1. ZrNiGa5 in P4/mmm: r²SCAN absorption cross section per unit volume of a small sphere in water from 400 to 700 nm 12 μm²/μm³, absorption cross section per unit volume of a small sphere in water from 700 to 1350 nm 4.8 μm²/μm³